Calculations on B20 PdAl with PET-OMAD-S (machine-learned potential) (remark: without LO-TO splitting) yield a highest zone-center phonon of 334 cm⁻¹.
With DFT (r2SCAN), we obtain for orthorhombic Ce3 Li3 Ru1 Si2 in No. 38 a density of 5.04 g/cm³, an energy above competing phases of 81 meV/atom, a cohesive energy of 3.99 eV/atom and a states at Fermi level of 0.54 per eV per atom.
Calculations on orthorhombic F4 Ti1 Tl1 in No. 74 with DFT (r2SCAN) yield a formation energy of -3.07 eV per atom.
With DFT (r2SCAN), we obtain for orthorhombic Al1 Si2 Y2 in No. 71 a bulk modulus of 92 GPa.
With HSE03, we obtain for YScAl2N4 in P4mm a calculated smallest direct gap of 1.053 eV.
With DFT (PBE), we obtain for hexagonal B1 Nd1 Pt2 in No. 180 a shear modulus of 44 GPa and a Young's modulus of 120 GPa.
With r2SCAN+D4, we obtain for monoclinic Cl1 H6 I1 Si2 in No. 8 a density of 2.04 g/cm³ and an energy above competing phases of 4 meV/atom.
With DFT (PBE), we obtain for orthorhombic Al2 Sn1 Zr1 in No. 25 a density of states within about 0.2 eV of the Fermi level of 0.415 states/eV per atom.
Calculations on trigonal C8 F15 N3 Si6 in No. 143 with r2SCAN+rVV10 yield a formation energy of -2.17 eV per atom.
Calculations on rhombohedral As1 K1 P2 Zn4 in No. 160 with DFT (r2SCAN) yield a density of 4.43 g/cm³, an energy above competing phases of 15 meV/atom and a cohesive energy of 2.44 eV/atom.
With DFT (r2SCAN), we obtain for triclinic In4 O12 Sn3 in No. 2 a volume of 12.2 Å³ per atom.
With DFT (PBE), we obtain for Li at the Pd position (Li$_{\mathrm{Pd}}$) in tetragonal Gd1 P2 Pd2 in No. 139 (1/10 substitution) a substitution energy of -0.32 eV.
Calculations on monoclinic Ge1 N4 Sn1 Zn2 in No. 7 with DFT (r2SCAN) yield a hole mass (harmonic mean over directions) of 0.428 m_e.
With DFT (r2SCAN), we obtain for tetragonal Bi4 Pb5 Pd1 in No. 82 a density of 10.55 g/cm³, an energy above competing phases of 56 meV/atom, a cohesive energy of 2.75 eV/atom and a states at Fermi level of 0.51 per eV per atom.
With DFT (r2SCAN), we obtain for rhombohedral Ag3 Na2 Pt1 in No. 166 a calculated band gap of 0.00 eV.
With PET-OMat-S (machine-learned potential), we obtain for Ti2CSn MAX phase in P63/mmc a volume of 15.1 Å³ per atom.